crystal & space group & functional & result \\
\hline
SnCdBeSiP$_4$ & I$\bar{4}$, tetragonal & PBEsol & cell volume 326.8 Å³; number of formula units Z 2 \\
Pt$_2$PdBaO$_6$ & Cmmm, orthorhombic & r²SCAN & cell volume (Z = 2) 259.3 Å³ \\
BiLi$_2$K & Pmmn, orthorhombic & PBEsol & cell volume 225.9 Å³; number of atoms in the cell 8 \\
Pt48B25N20 & P-4 & r²SCAN & cell volume 1028 Å³; number of formula units Z 1 \\